Computed values

| compound | space group | theory | remark | result |
|---|---|---|---|---|
| Pb3Ru3O10 | Imm2, orthorhombic | r2SCAN | - | conventional cell volume 1647 Å³; number of formula units Z 8 |
| spinel Sn3N4 | Fd-3m | SCAN | - | cell volume V (Z = 8) 738.1 Å³; volume per atom 13.18 Å³ |
| RbPCl3F | P1, triclinic | AM05 | - | conventional cell volume 186.5 Å³; number of formula units Z 1 |
| Ac3ScP2N6 | P-3m1, trigonal | r2SCAN | - | unit cell volume 188.9 Å³; number of atoms in the cell 12 |
| orthorhombic copper(II) niobate | - | r2SCAN+U | - | unit-cell volume 407.5 Å³; number of atoms in the cell 36 |
| Pd3Al7 | Im-3m, cubic | TM | - | conventional cell volume (Z = 4) 656.0 Å³; volume per atom 16.40 Å³ |
| AuCuIn | F-43m, cubic | PET-OMAD-S (machine-learned potential) | - | cell volume V 235.7 Å³; number of formula units Z 4 |
| RhAl3 | Pmmn, orthorhombic | PET-OMat-S (machine-learned potential) | - | unit cell volume (Z = 2) 117.9 Å³; volume per atom 14.74 Å³ |
| LuVPO | Pmma | SevenNet-l3i5 (machine-learned potential) | - | cell volume V 131.1 Å³; number of formula units Z 2 |
| HfAs | Cmcm, orthorhombic | r2SCAN+SOC | - | unit cell volume 463.6 Å³; number of atoms in the cell 24 |
| La5YMg6 | Cmmm, orthorhombic | r2SCAN | - | volume of the unit cell 741.1 Å³; number of atoms in the cell 24 |
| Mg4Sc4ZnCu | Cmmm, orthorhombic | LDA | doubtful: it relaxed to a cell whose proportions differ from the given one's by over 8% | unit-cell volume (20 atoms) 391.8 Å³ |
| La2NiN2 | Fmmm | N12 | - | volume of the conventional unit cell (20 atoms) 330.2 Å³; volume per atom 16.51 Å³ |
| In2Ga2P3As | P3m1, trigonal | PET-OMAD-S (machine-learned potential) | - | cell volume (8 atoms) 187.2 Å³ |
| Ag2TiS3 | P3, trigonal | r2SCAN+rVV10 | - | cell volume V 235.0 Å³; number of formula units Z 2 |
| distrontium germanide (Sr2Ge) | Fm-3m, cubic | LDA | - | volume of the conventional unit cell 415.8 Å³; number of formula units Z 4 |
| Ti3VCN3 | Pmm2, orthorhombic | GFN1-xTB (tight binding) | - | unit cell volume (8 atoms) 69.72 Å³ |
| La3Al4Ge2 | P-62m, hexagonal | LDA | - | unit cell volume 198.2 Å³; number of formula units Z 1 |
| HfNbN2 | P-6m2, hexagonal | PBE | - | volume of the conventional unit cell (Z = 1) 45.18 Å³ |
| FrCaI3 | Pnma, orthorhombic | r2SCAN+rVV10 | - | volume of the unit cell 908.6 Å³; number of formula units Z 4 |
| InAlAsSb | P3m1 | PET-OMat-S+D3(BJ) (machine-learned potential) | - | unit cell volume (4 atoms) 114.3 Å³ |
| ottemannite (ditin trisulfide) | Pnma, orthorhombic | PBEsol | - | volume of the conventional unit cell (20 atoms) 458.1 Å³ |
| RuSbO4 | I41md, tetragonal | r2SCAN | - | cell volume (Z = 4) 270.5 Å³ |
| SrGa2 | Imma | r2SCAN | - | conventional cell volume (Z = 4) 280.7 Å³; volume per atom 23.39 Å³ |